DFT results

## monoclinic BS2 (space group No. 14)
r²SCAN+rVV10 and r²SCAN results
frequency ω of the strongest infrared-active mode: 840 cm^-1
integrated intensity of the strongest infrared absorption band: 661 km/mol
total intensity of the IR-active modes: 873 km/mol
highest polar LO phonon frequency: 1017 cm^-1

## monoclinic O6SrW2 (space group No. 12)
r²SCAN+U and HSE06 results
frequency ω of the strongest infrared-active mode: 382 cm^-1
integrated intensity of the strongest infrared absorption band: 2067 km/mol
total intensity of the IR-active modes: 8484 km/mol
highest polar LO phonon frequency: 772 cm^-1

## Zr2MoO6 (space group P-1)
r²SCAN+U and HSE06 results
frequency ω of the strongest infrared-active mode: 386 cm^-1
integrated intensity of the strongest infrared absorption band: 2477 km/mol
total intensity of the IR-active modes: 11970 km/mol
highest polar LO phonon frequency: 781 cm^-1

## trigonal Ag2C2O6Sr (space group No. 147)
r²SCAN+rVV10 and r²SCAN results
frequency ω of the strongest infrared-active mode: 1392 cm^-1
integrated intensity of the strongest infrared absorption band: 6043 km/mol
total intensity of the IR-active modes: 7413 km/mol
highest polar LO phonon frequency: 1502 cm^-1

## Ca3Al2As4 (space group C2/c)
r²SCAN results
frequency ω of the strongest infrared-active mode: 339 cm^-1
integrated intensity of the strongest infrared absorption band: 529 km/mol
total intensity of the IR-active modes: 3766 km/mol
highest polar LO phonon frequency: 367 cm^-1

## orthorhombic O20Sn7Ti3 (space group No. 65)
r²SCAN results
frequency ω of the strongest infrared-active mode: 381 cm^-1
integrated intensity of the strongest infrared absorption band: 8389 km/mol
total intensity of the IR-active modes: 36126 km/mol
highest polar LO phonon frequency: 766 cm^-1

## Rh2O3(II)-type Ga2O3
r²SCAN results
frequency ω of the strongest infrared-active mode: 314 cm^-1
integrated intensity of the strongest infrared absorption band: 675 km/mol
total intensity of the IR-active modes: 3651 km/mol
highest polar LO phonon frequency: 708 cm^-1

## orthorhombic B4O7Zn (space group No. 63)
r²SCAN results
frequency ω of the strongest infrared-active mode: 876 cm^-1
integrated intensity of the strongest infrared absorption band: 1922 km/mol
total intensity of the IR-active modes: 11779 km/mol
highest polar LO phonon frequency: 1355 cm^-1